DFT results

Crystal  Space group  Case  Method  Result
Li2CuCl4  C2/m  -  DFT-r2SCAN  NN Cu–Cl separation 2.29 Å; NN Li–Cl separation 2.49 Å
Rb4BeP2  R-3m  -  r2SCAN-L  average absolute chemical shielding of phosphorus-31 439 ppm; spread of ³¹P magnetic shielding constants among crystallographic sites 0 ppm
Ba3Rh7Si2  R-3m  -  DFT-r2SCAN  D(EF) 0.53 per eV per atom
AgCuCdSiS4  I-4  Vac_Ag, in the growth that favours it most  r2SCAN with HSE06 band edges  formation energy ΔEf with the Fermi level at the center of the bandgap 0.17 eV